Computed values

V2NiGaN (space group P4/mmm) | BLYP | cell volume V (5 atoms): 61.65 Å³